HSE06 run on nickelous oxide (NiO) (Fm-3m, cubic), temperature: 300 finished: fraction of the scattering of heat-carrying phonons arising from four-phonon (4ph) processes in an HSE06 Boltzmann transport calculation at room temperature = 10.5 %, phonon mean free path at 50% cumulative lattice thermal conductivity at room temperature (BTE, HSE06) = 164.2 nm
HSE06 run on LiCa4B3N6 (Im-3m, cubic) finished: fraction of the scattering of heat-carrying phonons arising from four-phonon (4ph) processes in an HSE06 Boltzmann transport calculation at room temperature = 15.9 %